First-principles data

Formula & Symmetry & Theory & Remark & Result \\
\hline
ordered Cd0.25Hg0.25Zn0.5Te & P-4m2, tetragonal & DFT-PBEsol & - & unit cell volume 247.8 Å³; number of atoms in the cell 8; volume per atom 30.97 Å³ \\
SrMgAu2Ga2 & P-3m1, trigonal & DFT-r2SCAN & - & unit cell volume 128.6 Å³; number of atoms in the cell 6 \\
MnPd & Cmmm, orthorhombic & DFT-HSE06 & not the ground state; doubtful: it relaxed to a cell whose proportions differ from the given one's by over 8% & unit cell volume 188.5 Å³; number of formula units Z 6; volume per atom 15.71 Å³ \\
AgPtRhO4 & Imma, orthorhombic & DFT-r2SCAN & - & unit cell volume (28 atoms) 351.1 Å³ \\
Ga3Li & Pm-3m, cubic & DFT-r2SCAN & - & unit cell volume (4 atoms) 64.66 Å³; volume per atom 16.16 Å³ \\
BaSbAsP & C2 & DFT-r2SCAN & - & unit cell volume (Z = 4) 467.3 Å³ \\
La6NiI10 & P-1, triclinic & r2SCAN+rVV10 & - & unit cell volume (17 atoms) 700.4 Å³ \\
NaRa2O6Br & Fm-3m, cubic & r2SCAN+D3(BJ) & - & unit cell volume 576.3 Å³; number of atoms in the cell 40 \\
SrLa3Mg4 & Cmmm, orthorhombic & DFT-r2SCAN & - & unit cell volume (Z = 2) 523.7 Å³ \\
Ti2HfC & P63/mmc & DFT-r2SCAN & - & unit cell volume (Z = 2) 122.6 Å³; volume per atom 15.33 Å³ \\
hexagonal Y2O2S & P-3m1, trigonal & DFT-PBEsol & - & unit cell volume 80.07 Å³; number of formula units Z 1; volume per atom 16.01 Å³ \\
CrIr2 & Cmcm & DFT-r2SCAN & - & unit cell volume (12 atoms) 159.3 Å³ \\
Ni8Zr7Ti & I4/mmm, tetragonal & SevenNet-l3i5 (machine-learned potential) & - & unit cell volume 521.7 Å³; number of formula units Z 2 \\
Ir2NiSi6 & P-3m1, trigonal & DFT (LDA) & - & unit cell volume (Z = 1) 129.7 Å³ \\
BaPt & Cmcm & DFT-r2SCAN & - & unit cell volume (Z = 4) 236.7 Å³ \\
CuS & Fm-3m, cubic & DFT-PBE & - & unit cell volume 116.9 Å³; number of atoms in the cell 8 \\
TlReO4 & I41/amd, tetragonal & DFT-r2SCAN & - & unit cell volume 501.8 Å³; number of atoms in the cell 24 \\
CuAl2NbN4 & I-4 & r2SCANh & - & unit cell volume (Z = 2) 181.9 Å³; volume per atom 11.37 Å³ \\
TaNbMoAu & F-43m, cubic & MACE-MPA-0 (machine-learned potential) & - & unit cell volume (16 atoms) 275.7 Å³; volume per atom 17.23 Å³ \\
alpha-Sn & Fd-3m & DFT-r2SCAN & - & unit cell volume 282.9 Å³; number of atoms in the cell 8 \\
CrAl3 & I4/mmm & DFT-PBEsol & not the ground state & unit cell volume 111.9 Å³; number of formula units Z 2; volume per atom 13.98 Å³ \\
GeZrO3 & Amm2, orthorhombic & DFT-PBEsol & - & unit cell volume 138.9 Å³; number of atoms in the cell 10 \\
W3Al & Pm-3n & rVV10 & - & unit cell volume 126.6 Å³; number of formula units Z 2 \\
YB6 & Pm-3m & BLYP & - & unit cell volume (Z = 1) 70.00 Å³; volume per atom 10.00 Å³ \\